First-principles data

crystal; space group; theory; result
LiCuS; F-43m; r²SCAN+D3(BJ); volume of the conventional unit cell (Z = 4) 164.6 Å³
BeCd2HgTe4; Pm; DFT-PBE; "volume of the conventional unit cell (Z = 1) 260.0 Å³; volume per atom 32.50 Å³"
Ba2SrMg3O6; C2; DFT-HSE06; volume of the conventional unit cell (Z = 2) 391.8 Å³
Ca3AlN3; P4/mmm; PET-OMAD-S (machine-learned potential); volume of the conventional unit cell (7 atoms) 110.4 Å³
WNbCSi; P3m1; DFT-r2SCAN; "volume of the conventional unit cell (4 atoms) 52.81 Å³; volume per atom 13.20 Å³"
BaAg2ZnSb; Imm2; r²SCAN+SOC; volume of the conventional unit cell (10 atoms) 250.7 Å³
gallium(III) antimonide; R-3m; PET-MAD-S 1.6 (machine-learned potential); "volume of the conventional unit cell (hexagonal axes) 348.6 Å³; number of atoms in the cell 12"
Sc6Os6Ga16Sn; Fm-3m; DFT-r2SCAN; "volume of the conventional unit cell (116 atoms) 1946 Å³; volume per atom 16.78 Å³"